Simulation summary

At the r²SCAN level, MoSnSb [Fddd] shows a bare Drude plasma energy of 3.00 eV, a smallest principal Drude plasma energy ħω_p of 2.19 eV, a position of the lowest plasmon resonance of 18.00 eV, a fraction of incident sunlight absorbed by an opaque specimen of 48 %, a fraction of daylight transmitted by a 10-nm-thick film of 23 % and a hyperbolic bandwidth of 0.00 eV.
At the r²SCAN level, RuLa₂ [Pnma] shows a bare Drude plasma energy of 1.97 eV, a smallest principal Drude plasma energy ħω_p of 1.64 eV, a position of the lowest plasmon resonance of 10.74 eV, a fraction of incident sunlight absorbed by an opaque specimen of 45 %, a fraction of daylight transmitted by a 10-nm-thick film of 22 % and a hyperbolic bandwidth of 0.00 eV.